Computed values

rev-vdW-DF2 predicts that MoReS3Se (P3m1) has a volume of the conventional unit cell of 111.1 Å³ and a number of formula units Z of 1. hybrid DFT (HSE06) predicts that SnCuF$_{6}$ (#2) has a unit cell volume (Z = 1) of 115.2 Å³. MACE-MPA-0 (machine-learned potential) gives In2Ga3As5 (R3m) a unit cell volume (hexagonal axes) of 784.0 Å³, a number of atoms in the cell of 30 and a volume per atom of 26.13 Å³. PBE+D3 predicts that 2H delafossite InCuO$_{2}$ has a volume of the unit cell of 112.4 Å³, a number of atoms in the cell of 8 and a volume per atom of 14.05 Å³. rigid-ion Morse (force field) gives TiSrO$_{3}$ (#160) (remark: doubtful) a conventional cell volume (hexagonal axes) of 181.1 Å³, a number of atoms in the cell of 15 and a volume per atom of 12.07 Å³. DFT (r2SCAN) gives chalcopyrite-type ZnSiP$_{2}$ a volume of the unit cell of 302.7 Å³ and a number of atoms in the cell of 16. PET-OMAD-S (machine-learned potential) gives Y$_{2}$NBi (#129) a unit cell volume of 181.2 Å³ and a number of formula units Z of 2. DFT (PBE) predicts that AlNiReLu (#216) has a volume of the unit cell of 255.3 Å³, a number of atoms in the cell of 16 and a volume per atom of 15.95 Å³.